tetragonal InFe2Ti3 in P4/mmm, no. 123 was studied in DFT (r2SCAN), where its electrons per atom (filled shells, In 5p) equals 2.6 and its band centre from the Fermi level (filled shells, In 5p) equals -3.20 eV. Within DFT (r2SCAN), tetragonal Mn2ScB2 in I4/mmm, no. 139 is found to have an electrons per atom (filled shells, Sc 3d) of 1.9, a band centre from the Fermi level (filled shells, Sc 3d) of -2.63 eV, an electrons per atom (filled shells, Mn 3d) of 5.7, a band centre from the Fermi level (filled shells, Mn 3d) of -2.73 eV, an electrons per atom (filled shells, B 2p) of 2.8 and a band centre from the Fermi level (filled shells, B 2p) of -3.30 eV. P63/m Ca5P3O12F(11-20) on R3m InSe(0001) was studied in r2SCAN+rVV10, where its work of separation equals 0.28 J/m², its shortest distance across equals 2.89 Å and its interface dipole equals -0.22 eV. tetragonal Al2Ga5 in P4/mbm, no. 127 was studied in DFT (r2SCAN), where its resistivity times mean free path along worst axis equals 8.07 ×10⁻¹⁶ Ω m². Within DFT (r2SCAN), cubic antiperovskite CuNi3N is found to have an absorption of a small sphere in water (400 to 700 nm) of 20 μm²/μm³ and an absorption of a small sphere in water (700 to 1350 nm) of 8.1 μm²/μm³. La3Bi6SbAs2 in C2/m was studied in PET-OMat-S (machine-learned potential) (remark: doubtful: it relaxed to a cell whose proportions differ from the given one's by over 8%; without LO-TO splitting), where its highest zone-center phonon equals 140 cm-1. RuAl(110)/Zr-terminated SrZrO3(010) (orthorhombic perovskite structure) was studied in r2SCAN+rVV10 with HSE06 band edges, where its electron barrier equals 1.82 eV. Within rev-vdW-DF2, O1-NiO2 in P-3m1 is found to have a lowest optical phonon at the zone centre (negative if imaginary) of 488.3 cm⁻¹, a mean lattice thermal conductivity at 300 K of 200.8 W/(m K), a lattice thermal conductivity across the c axis at 300 K of 299.6 W/(m K), a lattice thermal conductivity along the c axis at 300 K of 3.309 W/(m K) and a mean lattice thermal conductivity at 300 K with a single isotope of each element of 237.0 W/(m K).